We ran DFT-r2SCAN on RbIn(SeO4)2 (R-3) (at 300 K) and found that its lattice thermal conductivity in 100 nm grains is 1.0 W/(m K) and its isochoric heat capacity is 1.93 MJ/(m³ K).